We ran DFT (r2SCAN) on the 121Sb Mössbauer spectrum of ZrNi9Sb2 (P4/mmm) and found that its isomer shift against InSb (Sb) is 3.12 mm/s, its quadrupole coupling (Sb) is -0.94 mm/s, its field gradient Vzz (Sb) is 2.15 ×10²¹ V/m² and its field gradient's asymmetry (Sb) is 0.00.
We ran HSE06 + SOC on holes in CdP2 (Pna21) and found that its Seebeck coefficient at 300 K (doping 1e+18 per cm³) is 508 μV/K, its Seebeck coefficient at 300 K (doping 1e+19 per cm³) is 314 μV/K, its Seebeck coefficient at 300 K (doping 1e+20 per cm³) is 149 μV/K and its Seebeck coefficient at 300 K (doping 1e+21 per cm³) is 80 μV/K.
We ran hybrid DFT (HSE06) on Sr2SnSe2S2 (P21/m) and found that its calculated band gap is 2.4 eV.
We ran DFT (r2SCAN) on monoclinic Sc6CN2 (20-1) (C2/m) and found that its work function is 4.4 eV.
We ran DFT (r2SCAN) on Mg4NiSn (Immm) and found that its absorption of a small sphere in water (400 to 700 nm) is 10 μm²/μm³ and its absorption of a small sphere in water (700 to 1350 nm) is 2.8 μm²/μm³.
We ran DFT (r2SCAN) on tetragonal Ca2MoNi3P4 (P-4m2) and found that its volume is 15 Å³/atom.
We ran HSE06 + SOC on electrons as charge carriers in orthorhombic ordered SnSe0.5S0.5 (Pmn21) and found that its highest power factor over relaxation time (with a coefficient of at least 100 microvolt per K, 300 K) is 4.2 ×10¹⁰ W/(m K² s) and its highest power factor over relaxation time (with a coefficient of at least 100 microvolt per K, 600 K) is 42 ×10¹⁰ W/(m K² s).
When Fe6Al2PN (C2/m) is calculated with PET-OMat-S (machine-learned potential), the bulk modulus is 143 GPa.
When monoclinic C2H7N4O5PZn (P21/c) is calculated with hybrid DFT (HSE06), the calculated least direct gap is 6.19 eV and the calculated band gap with spin-orbit coupling is 6.19 eV.
We ran DFT (r2SCAN) on tetragonal ZrNbAs (I4/mmm) (-1.6% biaxial strain in the (001) plane) and found that its strain normal to the (001) plane is 1.221 %.
When YBi2IrO8 (Cmmm) is calculated with DFT (r2SCAN), the electrons per atom (filled shells, Ir 5d) is 6.2, the band centre from the Fermi level (filled shells, Ir 5d) is -4.65 eV, the electrons per atom (filled shells, O 2p) is 4.9 and the band centre from the Fermi level (filled shells, O 2p) is -3.53 eV.
When Ca3Fe2Cu2As4 (P2/c) is calculated with DFT (r2SCAN), the bulk modulus is 71 GPa.